First-principles data

compound & symmetry & method & result \\
\hline
Mg4Pt2GaSn intermetallic & P-6m2, No. 187 & r2SCAN meta-GGA & cell volume V (8 atoms) 149.0 Å³; volume per atom 18.63 Å³ \\
Cs2AgRhF6 (cesium silver rhodium fluoride) & Fm-3m, No. 225 & PET-MAD-S 1.6+D3(BJ) (machine-learned potential) & volume of the unit cell 685.9 Å³; number of formula units Z 4 \\
cubic mercuric telluride & F-43m, No. 216 & SevenNet-0 (machine-learned potential) & volume of the conventional unit cell (8 atoms) 296.1 Å³ \\
Ba3GeS5 & Pnma, No. 62 & rev-vdW-DF2 & unit cell volume (Z = 4) 983.2 Å³ \\
Ag2GeTe2S & Cmc21 & HSE06 hybrid DFT & volume of the conventional unit cell 676.2 Å³; number of atoms in the cell 24 \\
Li2Ca3N6 (lithium calcium nitride) & P63/mcm, No. 193 & r2SCAN meta-GGA & cell volume V 271.0 Å³; number of atoms in the cell 22; volume per atom 12.32 Å³ \\
SiSn & Pm-3m, No. 221 & optB88-vdW & volume of the unit cell 46.07 Å³; number of formula units Z 1 \\
La3AgO6 (lanthanum silver oxide) & P2/m, No. 10 & r2SCAN meta-GGA & cell volume 154.8 Å³; number of atoms in the cell 10 \\